Task: estimate the r2SCAN with HSE06 band edges result for antisite Zr on the Si sublattice (Zr_{Si}) in O6 Si2 Zr1 in C2/c.
Answer: transition level above valence band (+1/0) 1.20 eV, transition level below conduction band (+1/0) 5.59 eV, transition level above valence band (0/-1) 6.17 eV and transition level below conduction band (0/-1) 0.61 eV

Task: estimate the r2SCAN with HSE06 band edges result for antisite Dy on the Nb sublattice (Dy_{Nb}) in scheelite-type DyNbO4 (remark: 4f levels left out).
Answer: transition level above valence band (-1/-2) 1.30 eV and transition level below conduction band (-1/-2) 4.16 eV

Task: estimate the DD-RSH-CAM result for a F substitutional on S (F_{S}) in Pt1 S2 in R-3m.
Answer: transition level above valence band (+1/0) 0.91 eV, transition level below conduction band (+1/0) 0.81 eV, transition level above valence band (0/-1) 1.59 eV, transition level below conduction band (0/-1) 0.13 eV, transition level above valence band (-1/-2) 1.64 eV and transition level below conduction band (-1/-2) 0.08 eV

Q: What does hybrid DFT (HSE06) give for Mg vacancy in BaMgBiF in P4/nmm (remark: further charges may be stable)?
A: The transition level above valence band (+2/0) is 0.15 eV, the transition level below conduction band (+2/0) is 1.35 eV, the transition level above valence band (0/-2) is 0.37 eV and the transition level below conduction band (0/-2) is 1.13 eV.

Task: estimate the r2SCAN with HSE06 band edges result for an O self-interstitial (O_{i}) in rhombohedral LaGaO3 in R-3c (remark: further charges may be stable).
Answer: transition level above valence band (0/-2) 2.94 eV and transition level below conduction band (0/-2) 2.53 eV

Task: estimate the hybrid DFT (HSE06) result for interstitial N in orthorhombic ZnSiN2 in Pna21 (remark: further charges may be stable).
Answer: transition level above valence band (+3/+2) 0.06 eV, transition level below conduction band (+3/+2) 4.77 eV, transition level above valence band (+2/+1) 0.73 eV, transition level below conduction band (+2/+1) 4.11 eV, transition level above valence band (+1/0) 2.05 eV and transition level below conduction band (+1/0) 2.79 eV

Task: estimate the r2SCAN+rVV10 with HSE06 band edges result for a Ga substitutional on Ge (Ga_{Ge}) in Ge1 Sn1 Te2 in R3m.
Answer: transition level above valence band (+1/0) 0.00 eV, transition level below conduction band (+1/0) 0.28 eV, transition level above valence band (0/-1) 0.10 eV and transition level below conduction band (0/-1) 0.18 eV

Task: estimate the r2SCAN with HSE06 band edges result for a vanadium substitutional on Mg in Ca1 Mg1 O7 P2 in P-1 (remark: further charges may be stable).
Answer: transition level above valence band (+2/+1) 1.48 eV, transition level below conduction band (+2/+1) 5.73 eV, transition level above valence band (+1/0) 3.37 eV, transition level below conduction band (+1/0) 3.84 eV, transition level above valence band (0/-3) 6.26 eV and transition level below conduction band (0/-3) 0.96 eV

Q: What does hybrid DFT (HSE06) give for the H interstitial (H_{i}) in Ag2 In2 S1 Se3 in C2?
A: The transition level above valence band (+1/0) is 1.15 eV and the transition level below conduction band (+1/0) is 0.01 eV.

Task: estimate the DFT (r2SCAN) result for a vacancy on the O sublattice (V_{O}) in θ-Al2O3 in C2/m.
Answer: transition level above valence band (+2/0) 2.42 eV and transition level above valence band (0/-1) 5.64 eV

Task: estimate the hybrid DFT (HSE06) result for a N substitutional on Te (N_{Te}) in Be1 Te4 Zn3 in P-43m.
Answer: transition level above valence band (0/-1) 0.10 eV and transition level below conduction band (0/-1) 2.68 eV

Task: estimate the hybrid DFT (HSE06) result for interstitial H in rock-salt BaS in Fm-3m.
Answer: transition level above valence band (+1/-1) 2.16 eV and transition level below conduction band (+1/-1) 0.96 eV